compound  symmetry  theory  mean electron effective mass [electron masses]
CuPdBr4  C2/m  r2SCAN+rVV10  6.60